Computed values

* TaGe (space group F-43m): DFT (r2SCAN) unit cell volume (Z = 4) 196.9 Å³
* MoMn4Fe3 (space group Fmmm): DFT (r2SCAN) unit cell volume (Z = 4) 412.8 Å³
* B2 MnPd: PET-OMat-S (machine-learned potential) (remark: not the ground state) unit cell volume (2 atoms) 30.42 Å³
* TiSnO4 (space group Pmn2_1): DFT (r2SCAN) unit cell volume (12 atoms) 135.0 Å³
* Fe2Co4InSi (space group R-3m): SevenNet-0 (machine-learned potential) unit cell volume (hexagonal axes) 291.7 Å³, number of formula units Z 3
* La2Ni2ZnGa3 (space group Cmmm): DFT (r2SCAN) unit cell volume (16 atoms) 315.2 Å³, volume per atom 19.70 Å³
* Mg3ScRu2Ir2Zn4 (space group Cm): PET-OMat-S (machine-learned potential) unit cell volume 368.5 Å³, number of formula units Z 2, volume per atom 15.35 Å³
* Sc4SnSe3 (space group Cmmm): PET-OMat-S (machine-learned potential) unit cell volume (16 atoms) 350.0 Å³
* Cu3S (space group Cmcm): DFT (r2SCAN) (remark: doubtful: it relaxed to a cell whose proportions differ from the given one's by over 8%) unit cell volume 215.7 Å³, number of atoms in the cell 16
* Si5CGe4 (space group R3m): DFT-PBEsol unit cell volume (hexagonal axes, Z = 3) 571.4 Å³, volume per atom 19.05 Å³
* Cs2SiSe4 (space group C2/m): DFT (r2SCAN) unit cell volume (28 atoms) 1023 Å³
* Rh5Be3Zn2 (space group P4/mmm): DFT (r2SCAN) unit cell volume (10 atoms) 116.9 Å³
* Cs3Bi (space group Fm-3m): DFT-PBE unit cell volume 861.9 Å³, number of formula units Z 4, volume per atom 53.87 Å³
* FeSc2AlO6 (space group P-6m2): r2SCAN+U unit cell volume (10 atoms) 108.2 Å³
* Sc2CBr2 (space group R-3m): optB86b-vdW unit cell volume (hexagonal axes, 15 atoms) 296.4 Å³, volume per atom 19.76 Å³
* ScAl7Ti8N16 (space group P-1): DFT (r2SCAN) unit cell volume (32 atoms) 291.5 Å³
* Mg3Be4S3Te4 (space group R3m): PET-OMat-S (machine-learned potential) unit cell volume (hexagonal axes) 975.5 Å³, number of atoms in the cell 42
* HoBi (space group Fm-3m): DFT (r2SCAN) unit cell volume (8 atoms) 253.2 Å³, volume per atom 31.65 Å³
* defect chalcopyrite HgGa2S4 (space group I-4): optB88-vdW unit cell volume (14 atoms) 323.0 Å³, volume per atom 23.07 Å³
* TiB (space group Pnma): DFT-PBEsol unit cell volume (8 atoms) 83.22 Å³, volume per atom 10.40 Å³
* HgGeZn2Te4 (space group C2/m): PET-OMAD-S (machine-learned potential) unit cell volume 390.4 Å³, number of atoms in the cell 16, volume per atom 24.40 Å³
* YC3N5 (space group P2_1/c): r2SCAN+rVV10 unit cell volume 352.4 Å³, number of atoms in the cell 36
* HfTiNb8 (space group Cmmm): rev-vdW-DF2 unit cell volume (20 atoms) 363.7 Å³, volume per atom 18.18 Å³
* Sc2SbS (space group R3m): DFT-PBEsol unit cell volume (hexagonal axes) 252.9 Å³, number of atoms in the cell 12